{"compound": "BaAgSb", "space_group": "P-6m2", "method": "r2SCAN+rVV10 and r2SCAN", "remark": "signs depend on the cell's orientation", "piezo coefficient d22 [pC/N]": 0.1}
{"compound": "Ti4NiAl11", "space_group": "P4mm", "method": "DFT (r2SCAN)", "shear elastic modulus [GPa]": 89.5, "Young modulus [GPa]": 215, "Poisson ratio (ν)": 0.20, "density [g cm⁻³]": 3.73, "bulk modulus B [GPa]": 119, "A^U": 0.13}
{"compound": "Al4SnO7", "space_group": "Pmn21", "system": "substitutional neodymium on the tin site", "method": "r2SCAN with HSE06 band edges", "remark": "further charges may be stable; 4f levels left out", "donor level (1+/0) above E_v [eV]": 3.52, "donor level (1+/0) below E_c [eV]": 1.15}
{"compound": "AgCu2NbSe4", "space_group": "P-42m", "method": "r2SCAN+rVV10 shifted to the HSE06 gap", "calculated excess of the optical onset over the energy gap [eV]": 0.74, "direct absorption edge (α = 10 μm⁻¹) [eV]": 2.94, "α at 589 nm (direct transitions only) [per μm]": 0.00, "theoretical maximum power conversion efficiency of a 0.5 μm thick solar cell from direct absorption [%]": 5.6}
{"compound": "Mo0.5W0.5Te2 on WSTe", "method": "HSE06 with r2SCAN's spin-orbit shift", "calculated band gap E_g of WSTe [eV]": 1.65, "calculated band gap E_g of Mo0.5W0.5Te2 [eV]": 1.29}
{"compound": "C16H28N2O16S2", "space_group": "P-1", "method": "r2SCAN+rVV10", "electron effective mass [m_e]": 6.40}
{"compound": "Li2SrZn2Ge2", "space_group": "R-3m", "method": "DFT (r2SCAN)", "ω_p [eV]": 2.71, "RMS Fermi velocity [×10⁵ m/s]": 5.19, "ρλ [×10⁻¹⁶ Ω m²]": 36.8, "ħω_p,min [eV]": 2.04, "ω_p,max [eV]": 2.98, "product of bulk resistivity and mean free path (ρ_0λ) along the optimal axis [×10⁻¹⁶ Ω m²]": 31.4}
{"compound": "Sc4SbTe3", "space_group": "Pmm2", "method": "MACE-MPA-0 (machine-learned potential)", "bulk modulus [GPa]": 64}
{"compound": "Ba(NH3)2Br2", "space_group": "R-3m", "method": "r2SCAN+rVV10", "m_e* in the ab plane [m_e]": 0.36, "electron effective mass along c [m_e]": 0.35}
{"compound": "Li2CoCl4", "space_group": "P2/m", "method": "r2SCAN+U", "nearest-neighbour Co–Cl distance [Å]": 2.45, "nearest-neighbour Li–Cl distance [Å]": 2.55}
{"compound": "VWCr2", "space_group": "P4/mmm", "system": "neutral vanadium-on-tungsten antisite, 32-atom simulation cell", "method": "HSEsol", "DOS within ~0.4 eV of E_F [states/eV per atom]": 0.514}
{"compound": "AgAuZn", "space_group": "P63/mmc", "method": "DFT (r2SCAN)", "imaginary dielectric function ε_2 (interband only) at 3 eV": 3.3, "imaginary dielectric function ε_2 (interband only) at 5 eV": 3.7}
{"compound": "La8O8Te3Se", "space_group": "P4/mmm", "method": "DFT (r2SCAN)", "non-SOC r2SCAN band gap [eV]": 2.39}
{"compound": "InAsO4", "space_group": "Cmcm", "system": "neutral vacant indium site, 36 atoms per supercell, pure elements as reference", "method": "rMS-RPBEl", "remark": "doubtful: it includes the strain energy of another functional's geometry", "defect formation enthalpy ΔH_f [eV]": 8.24}
{"compound": "Sc2Pt2Si", "space_group": "C2/c", "method": "DFT (r2SCAN)", "Re(ε) at 633 nm": -0.79, "ε″(633 nm)": 17}
{"compound": "ordered Co2AlSi1.5Ge0.5", "space_group": "Cm", "system": "at 15 GPa", "method": "DFT (r2SCAN)", "DOS within ~0.2 eV of E_F [states/eV per atom]": 0.264}